KMoO₂F in P3₁21 / LDA / total magnetic moment 0.00 μB per formula unit
B2 TiCo / optB86b-vdW / magnetic moment 0.8 μB/formula unit
ZrZnAs₂ in Pmmn / r2SCAN / magnetic moment 0.00 μB/formula unit
LiBiAc2I6 in Cm / r²SCAN+D4 / net moment per formula unit 0.00 μB
Pu2MnH6 in Fm-3m / r2SCAN / total magnetic moment 11.00 μB per formula unit
RbCaAs in P4/nmm / HSE06+D3 / total spin moment 0.00 μB/formula unit
SiI₂ in R-3 / r2SCAN / total spin moment 0.00 μB per formula unit
Ruddlesden-Popper Sr₃Cr₂O₇ in I4/mmm / PBE / magnetic moment 0.00 μB per formula unit
CeB₃N₄ in P-62c / PBE / magnetic moment per formula unit 0.00 μB
HgSn(BO₃)₂ in R-3 / HSE06 / magnetic moment per formula unit 0.00 μB
BaSrPbRuO₆ in F-43m / r²SCAN+rVV10 (remark: not the ground state) / magnetic moment 3.19 μB per formula unit
cubic SrRuO3 in Pm-3m / PBE / total spin moment 1.81 μB/formula unit
BiPO₄ in I4₁/a / PBE / total magnetic moment per formula unit 0.00 μ_B
RuV₂O₇ in Cmmm / r²SCAN+rVV10 / total magnetic moment per formula unit 0.00 μB
Y3Zr3NiSb2 in P-62m / PBEsol / total spin moment 0.00 μB/formula unit
YBiB₁₅C₁₁N₁₅H₂₆Te₃ in P1 / r²SCAN+rVV10 / total spin moment 0.00 μB per formula unit